Simulation summary

According to GGA-PBEsol, CsAuZnTeSe (C2/m) has a low-frequency dielectric constant of 11.
At the r²SCAN level, Zn2BeO3 (Imm2) shows an ε∞ of 3.77, a vibrational part of the static dielectric constant of 5.13, a refractive index n of 1.94, a birefringence of 0.019, a sub-bandgap reflectance of 0.102 and an electronic polarizability of 6.80 Å³ per formula unit.
According to PET-OMat-S (machine-learned potential), Nb₅V₂ (R3̄m, rhombohedral) has an atomic volume of 17 Å³ per atom.
According to r²SCAN, KMgB4 (P6/mmm) has a r2SCAN electron-phonon resistivity at 300 K in the lowest-resistivity direction of 12.17 micro-ohm cm, a ratio of the largest to the smallest principal resistivity calculated with r2SCAN of 4.52, an electrical resistivity due to phonon scattering at 77 K, calculated with Ziman's formula and the r2SCAN functional of 0.33 micro-ohm cm, a r2SCAN phonon-limited TCR at 300 K of 0.578 % per K, a Drude relaxation time at 300 K (r2SCAN) of 10.1 fs and an intraband plasma energy at the r2SCAN level of 5.44 eV.
At the r²SCAN level, VGe₂ (vanadium digermanide) (P6₂22, hexagonal) shows a square root of the per-axis mean-square displacement (MSD) of V at 298 K of 0.062 Å and a square root of the per-axis mean-square displacement (MSD) of Ge at 298 K of 0.069 Å.
According to WC, Zn3PCl3 (Pm) has an atomic volume of 24 Å³ per atom.
At the r²SCAN level, a self-trapped electron polaron in SbO₂F (Cc, monoclinic) (remark: no self-trapped carrier was found) shows an EST of 0.00 eV.
According to r2SCAN+U, Ca2TiReO6 (P21/m) has a conduction-band effective mass of 3.30 m_e.
At the HSE06+SOC level, stannite Cu₂CdGeTe₄ shows an intrinsic σ/τ at 300 K of 0.00012 ×10¹⁸ per Ω m s, an intrinsic σ/τ at 600 K of 0.038 ×10¹⁸ per Ω m s and an intrinsic σ/τ at 900 K of 0.34 ×10¹⁸ per Ω m s.
According to HSE, the Cs₂Mn(SO₄)₂·6H₂O (102̄) surface (P2₁/c, monoclinic) (top layer H, then H and H, from the bulk band edges) has a surface IP of 5.9 eV.
According to r2SCAN+SOC, n-type carriers in As₂S₅ (arsenic(V) sulfide) (C2/c, monoclinic) has a Seebeck coefficient (1e+18 cm⁻³ doping, 900 K) of -740 μV K⁻¹, a Seebeck coefficient (1e+19 cm⁻³ doping, 900 K) of -544 μV K⁻¹, a Seebeck coefficient (1e+20 cm⁻³ doping, 900 K) of -345 μV K⁻¹ and a Seebeck coefficient (1e+21 cm⁻³ doping, 900 K) of -144 μV K⁻¹.
At the r²SCAN level, Ta₅FeRu₄ (P4/mmm, tetragonal) shows an interband imaginary permittivity ε″ at 0.5 eV of 73, an interband imaginary permittivity ε″ at 0.75 eV of 60, an interband imaginary permittivity ε″ at 1 eV of 38, an interband imaginary permittivity ε″ at 1.25 eV of 31, an interband imaginary permittivity ε″ at 1.5 eV of 26 and an interband imaginary permittivity ε″ at 2 eV of 22.
According to r2SCAN+rVV10 shifted to the HSE06 gap, C8H4CaO4 (P21/c) has a n∞ of 1.69, an ε∞ of 2.86, an index of refraction n for 589 nm light of 1.73, a static electronic birefringence of 0.162, a birefringence at 589 nm of 0.184 and a V-number of 27.
According to r²SCAN, GdVO4 (I41/amd) has a percent change in lattice parameter a per 1% change in volume of 0.40 and an axial strain εc (%) at a volume strain of 1% of 0.20.
According to r2SCAN+U, Na₂V(SO₄)F₃ (P1̄, triclinic) has an average Bader charge of Na of 0.91 e, an average Bader charge of V of 2.11 e, an average Bader charge of S of 4.08 e, an average Bader charge of O of -1.42 e and an average Bader charge of F of -0.77 e.
At the AMSET (on HSE06's bands) level, Ba₂SrMoO₆ (P2₁/c, monoclinic) (wavelength: 248, thickness: 2000, diameter: 50, bias: 3, gap: HSE06, bands: hse06) shows an electron mobility in the photodiode of 16.1 cm²/(V s) and a μp in the photodiode of 1.4 cm²/(V s).
At the PBE0 level, a scandium-for-zirconium substitution adjacent to a titanium-for-zirconium substitution in monoclinic zirconium oxide (remark: the host may rearrange around Sc_Zr–Ti_Zr(+1)) shows an Eb (Sc_Zr⁰ + Ti_Zr⁺ ⇌ (Sc_Zr-Ti_Zr)⁺, energy released on pairing) of 0.11 eV.
At the r2SCAN shifted to the HSE06 gap level, GdY₃S₆ (P2₁/m, monoclinic) shows a computed offset of the absorption onset above the band gap of 0.73 eV, a lowest photon energy with direct absorption coefficient α_dir ≥ 10 μm⁻¹ of 3.53 eV, a direct absorption coefficient at 589 nm of 0.018 per μm and an ideal solar conversion efficiency of a 0.5 micron thick PV cell without phonon-assisted absorption of 8.7 %.
According to HSE, Ti₂VSe₆ (C2/m, monoclinic) has a computed band gap Eg of 0.0 eV.
According to r2SCAN+rVV10, C₁₆H₃₂Cl₂Ga₂N₂O₂ (P1̄, triclinic) has an atomic volume of 9 Å³ per atom.
At the r²SCAN level, LaAuSn (F4̄3m, cubic) shows a La 5d orbital occupancy per atom of 2.2, a mean energy of the filled lanthanum 5d states measured from the valence band edge of -2.45 eV, a La 4f orbital occupancy per atom of 0.2, a mean energy of the filled lanthanum 4f states measured from the valence band edge of -2.42 eV, an Au 5d orbital occupancy per atom of 9.5 and a mean energy of the filled gold 5d states measured from the valence band edge of -4.95 eV.
According to r²SCAN, LaMgNi₁₀ (Pmmm, orthorhombic) has a density of states at the Fermi level of 0.80 per eV per atom.
At the GGA-PBEsol level, ordered Hf₀.₂₅Ti₀.₇₅O₂ (Immm, orthorhombic) shows an atomic volume of 11 Å³ per atom.
At the r²SCAN level, a randomly mixed alloy of YₓHf₁₋ₓNiAl (x = 0.476) (P6̄2m, hexagonal) shows an enthalpy of formation of -0.6 eV per atom.
According to LDA, BaYB₁₂ (P4/mmm, tetragonal) has an electronic DOS in a window of about ±0.4 eV centered on the Fermi energy of 0.071 states/eV per atom.
At the r²SCAN level, Sc₂Co₃Si₅ (Ibam, orthorhombic) shows a ratio of the two largest principal plasma energies (smaller/larger) of 0.94, a flat-surface absorptance averaged over the solar spectrum of 50 %, a visible light transmission (VLT) at 200 nm film thickness of 0.00 %, a plasmonic quality factor −ε1/ε2 at 555 nm of 0.00, a reflectance at 555 nm of 45 % and a 555 nm reflectivity contrast between light polarizations of 10 points.
At the HSE06+SOC level, mobile holes (h⁺) in Ta₉VO₂₅ (I4̄, tetragonal) (remark: The holes are so heavy that they may hop rather than move in bands, which the calculation assumes) shows a Seebeck coefficient (1e+18 cm⁻³ doping, 300 K) of 679 μV K⁻¹, a Seebeck coefficient (1e+19 cm⁻³ doping, 300 K) of 480 μV K⁻¹, a Seebeck coefficient (1e+20 cm⁻³ doping, 300 K) of 284 μV K⁻¹ and a Seebeck coefficient (1e+21 cm⁻³ doping, 300 K) of 112 μV K⁻¹.
According to r²SCAN, Ti₃RuSe₆ (R3̄, rhombohedral) has a density of states at the Fermi level of 0.53 per eV per atom.
At the r2SCAN+U level, zircon-type yttrium orthovanadate shows a ρ of 4.24 g/cm³ and an energy relative to competing phases of -194 meV/atom. When YVO4 (I41/amd) is measured, the density is 4.22 g/cm³ (298 K).
At the r²SCAN level, CsRb₂MnH₆ (Fm3̄m, cubic) shows a Mn local moment of 1.76 μB.
According to PBEsol+SOC, CaCuPtO₄ (Imma, orthorhombic) has a largest local spin magnetic moment μ_spin of 0.541 μB and a maximum magnitude of the site-projected orbital moment of 0.028 μB.
At the r2SCAN+rVV10 level, Ba₂SnTe₅ (Pnma, orthorhombic) shows a Ba 5p orbital occupancy per atom of 6.0, a centroid of the occupied Ba 5p PDOS (EF = 0) of -14.03 eV, a Sn 5s orbital occupancy per atom of 1.4, a centroid of the occupied Sn 5s PDOS (EF = 0) of -8.85 eV, a Sn 5p orbital occupancy per atom of 2.3 and a Te 5s orbital occupancy per atom of 1.9.